We ran r²SCAN+rVV10 on TeS in P3121 and found that its net magnetic moment is 0.00 μB per formula unit.

We ran r2SCAN meta-GGA on NaCaPtSn intermetallic in F4̄3m, #216 and found that its net magnetic moment is 0.00 μB per formula unit.

When CaFe2Si2 in I4/mmm is calculated with HSE06 hybrid DFT (remark: other calculations of this phase find no net moment), the net magnetic moment is 5.55 μB per formula unit.

When ScGa3S6 in P31 is calculated with r2SCAN meta-GGA, the net magnetic moment is 0.00 μB per formula unit.